| Compound | Space group | Functional | Imaginary part of the dielectric constant due to interband transitions at 3 eV | Imaginary part of the dielectric constant due to interband transitions at 5 eV |
|---|---|---|---|---|
| SrIrGa | P-6m2 | r2SCAN meta-GGA | 10 | 3.3 |
| Zr₂Rh₅Pt | Pbam | r2SCAN meta-GGA | 25 | 10 |
| Ba2Zn15In2 | R-3m | r2SCAN meta-GGA | 12 | 3.2 |
| Zr₂CoAl₃ | R3̄m | r2SCAN meta-GGA | 14 | 10 |